First-principles data

We ran NEVPT2 on Al2V2Re2O15 (aluminum vanadium rhenium oxide) in R-3m, no. 166 and found that its position of the Cr³⁺ ⁴T_2 absorption band is 1.90 eV and its E(⁴T_1(F)) of Cr³⁺ is 2.88 eV.